Calculations on FePuF6 [P-1] with r2SCAN+U yield a nearest neighbours (Fe–F) of 1.92 Å and a nearest neighbours (Pu–F) of 2.27 Å.
Calculations on TlCa2AcTe4 [P2/m] with r2SCAN+rVV10 shifted to the HSE06 gap yield a calculated onset above band gap of 1.54 eV, an onset of direct absorption at 10 per μm of 3.01 eV, a direct absorption at 589 nm of 0.42 per μm and an efficiency of an ideal solar cell 0.5 μm thick by direct absorption of 7.1 %.
Calculations on a CrNbF6(110) slab [I4/mmm] (top layer a half-occupied layer of F, then CrNbF4) with r2SCAN+U yield an outer atoms move out from slab middle (F) of -0.08 Å.
With HSE06+SOC, we obtain for p-type carriers in CuZn3InS5 [P1] a highest power factor over relaxation time (with a coefficient of at least 100 microvolt per K, 300 K) of 7.9 ×10¹⁰ W/(m K² s).
Calculations on Ca2Cu4Ga3Sn [P-4m2] with r2SCAN yield a permittivity at 633 nm (ε1) of -16 and a permittivity at 633 nm (ε2) of 16.
Calculations on copper germanide [P63/mmc] with r2SCAN yield a phonon-limited resistivity at 300 K of 8 μΩ cm.
Calculations on MgCd2Te3 [Cmc21] (-2.25% uniaxial strain along [001], other dimensions held) with PBEsol yield a static dielectric constant of 10.
Calculations on Li3SbSe2Te2 [Cmm2] with HISS yield a mean electron effective mass of 0.48 m_e.
Calculations on conduction-band electrons in CaAl2Si2-type BaMg2As2 [P-3m1] with HSE06+SOC yield a highest power factor over relaxation time (300 K) of 14 ×10¹⁰ W/(m K² s), a highest power factor over relaxation time (600 K) of 39 ×10¹⁰ W/(m K² s) and a highest power factor over relaxation time (900 K) of 65 ×10¹⁰ W/(m K² s).
Calculations on ScIn(PO4)2 [I-4m2] with r2SCAN+SOC yield a valence spin splitting of 0.00 meV and a conduction spin splitting of 0.00 meV.
With HSE06, we obtain for (CH4)(S8)2 [P-4] a calculated least direct gap of 3.36 eV.
With PET-OMat-S (machine-learned potential), we obtain for Ta2RuCoSi2 [R-3m] (remark: without LO-TO splitting) a highest zone-center phonon frequency of 321 cm-1.
Calculations on a scandium atom occupying a magnesium lattice site in Sr2MgH6 [P-3m1] (assuming phase equilibrium with the bulk decomposition products) with r2SCAN with HSE06 band edges (remark: further charges may be stable) yield a formation energy with Fermi level in mid gap of 0.12 eV.
Calculations on TlCeBr4 [C2/c] with r2SCAN+U yield a calculated least direct gap of 2.01 eV and a calculated band gap with spin-orbit coupling of 1.98 eV.
Calculations on a DyCu4Ag(110) slab [F-43m] (top layer 2 Cu, then DyCu2Ag) with r2SCAN yield a work function of 4.3 eV.
With r2SCAN, we obtain for a SrNi2Si(001) slab [Pmmn] (top layer Sr, then Ni2Si) a surface energy of 0.8 J/m2.
Calculations on CuPd2O5 [C2/c] with r2SCAN yield an electron density of states mass of 1.6 m_e, an effective density of conduction states at 300 K of 5.2e+19 per cm³, a distance to the next conduction band of its spin of 0.04 eV, a hole mass of 3.0 m_e, a hole density of states mass of 3.9 m_e and an effective density of valence states at 300 K of 2e+20 per cm³.
With r2SCAN+rVV10, we obtain for Rb7H5S [Cmcm] a distance to the next valence band of 0.00 eV.
With r2SCAN, we obtain for La11Pd4Al9 [Cmmm] a calculated band gap of 0.0 eV.
With r2SCAN+rVV10, we obtain for C8H10CuNS [R3] an electrons per atom (filled shells, C 2p) of 2.8, a band centre from the valence band top (filled shells, C 2p) of -6.12 eV, an electrons per atom (filled shells, S 3p) of 4.5 and a band centre from the valence band top (filled shells, S 3p) of -3.59 eV.
Calculations on a SrPdPtBi2(100) slab [P21/m] (top layer Bi, then SrPdBi) with r2SCAN+rVV10 yield an outer atoms move out from slab middle (Bi) of 0.03 Å.
With r2SCAN+rVV10, we obtain for the Mössbauer signal from 119Sn nuclei in Ce2SnBr8 [C2/m] an isomer shift against CaSnO3 or SnO2 (Sn) of 4.23 mm/s, a quadrupole splitting (Sn) of -0.52 mm/s, a field gradient Vzz (Sn) of 6.21 ×10²¹ V/m² and a field gradient's asymmetry (Sn) of 0.11.
Calculations on K5NaCl6 [C2/m] with r2SCAN+rVV10 yield a field gradient Vzz (Na) of -0.046 ×10²¹ V/m², a field gradient's asymmetry (Na) of 0.30, a quadrupole coupling size (Na) of 0.116 MHz and a highest NQR line (Na) of 0.059 MHz.
Calculations on KZnCoH6 [P312] (constrained to the RbZnCoH6 lattice) with r2SCAN yield a shear modulus (Hill average) of 15.98 GPa, a Young's modulus (Hill average) of 41.08 GPa, an elastic constant C11 of 90.47 GPa, an elastic constant C12 of 32.09 GPa and an elastic constant C13 of 5.86 GPa.